Calculated properties

We ran MACE-MPA-0 (machine-learned potential) on ordered Si0.5Ge2.5N4 (Pm, No. 6) and found that its cell volume is 172.2 Å³ and its number of atoms in the cell is 14. We ran PET-MAD-S 1.6 (machine-learned potential) on AsCd3Sb (Cmme, No. 67) and found that its cell volume (20 atoms) is 558.6 Å³. When Fe7Ti3O15 (P-1) is calculated with r2SCAN+U, the cell volume is 521.5 Å³ and the number of atoms in the cell is 50. When Al2BCu4InS8 (C2, No. 5) is calculated with PBEsol, the cell volume is 563.9 Å³ and the number of formula units Z is 2. When GeHf2N (P6_3/mmc, No. 194) is calculated with LAK, the cell volume (Z = 2) is 124.0 Å³. We ran LDA on NiPtV6 (Pm-3, No. 200) and found that its cell volume (Z = 1) is 100.5 Å³. When Ta5W4Ru (P4/mmm) is calculated with r2SCAN+rVV10, the cell volume is 164.5 Å³, the number of atoms in the cell is 10 and the volume per atom is 16.45 Å³. We ran r²SCAN on AsGeKO (R3m, No. 160) and found that its cell volume (hexagonal axes) is 391.1 Å³, its number of formula units Z is 3 and its volume per atom is 32.59 Å³. When CdO3Ti (R3c, No. 161) is calculated with r²SCAN, the cell volume (hexagonal axes) is 339.0 Å³ and the number of atoms in the cell is 30. We ran SevenNet-l3i5 (machine-learned potential) on NbScSe4 (P2/c, No. 13) and found that its cell volume is 292.4 Å³ and its number of formula units Z is 2. We ran r²SCAN on As2MoTi (P-3m1, No. 164) and found that its cell volume (4 atoms) is 65.84 Å³. When Ca2F6Mg2O (Pmmn, No. 59) is calculated with PBEsol, the cell volume is 271.5 Å³, the number of atoms in the cell is 22 and the volume per atom is 12.34 Å³. When Cu2InPdSn8 (I4/mmm, No. 139) is calculated with MACE-MPA-0 (machine-learned potential), the cell volume is 607.2 Å³, the number of formula units Z is 2 and the volume per atom is 25.30 Å³. We ran r²SCAN on Zr5In (Cmmm) and found that its cell volume is 273.3 Å³ and its number of formula units Z is 2. When AsB2N (P3m1, No. 156) is calculated with SevenNet-0 (machine-learned potential) (remark: doubtful: it relaxed to a cell whose proportions differ from the given one's by over 8%), the cell volume is 37.15 Å³ and the number of atoms in the cell is 4. When ordered Mo0.75W0.25O2 (Pm-3m, No. 221) is calculated with PBEsol, the cell volume (12 atoms) is 117.5 Å³. We ran PBEsol on cubic double perovskite Ba2BiO6Ta and found that its cell volume is 633.6 Å³ and its number of formula units Z is 4. When LaYNi2O6 (Pmc21) is calculated with PBE+U, the cell volume (20 atoms) is 228.8 Å³. When Mg5SSe4 (Imm2) is calculated with PBEsol, the cell volume is 507.5 Å³ and the number of formula units Z is 2. We ran r²SCAN on La2O6ScY (P1, No. 1) and found that its cell volume is 313.5 Å³, its number of formula units Z is 2 and its volume per atom is 15.68 Å³. We ran r²SCAN on AgBe4LiNa2Sb4 (C2/m, No. 12) (remark: doubtful: this method may have relaxed the cell to another structure than the given one) and found that its cell volume (24 atoms) is 509.1 Å³. When BaIn4La (P6/mmm, No. 191) is calculated with MACE-MPA-0 (machine-learned potential), the cell volume is 191.6 Å³ and the number of atoms in the cell is 6. When BaCu2Pt3 (P6/mmm, No. 191) is calculated with AM05, the cell volume (6 atoms) is 105.3 Å³. We ran PBEsol on luzonite-type InGa3P4 (P-43m) and found that its cell volume (8 atoms) is 170.7 Å³.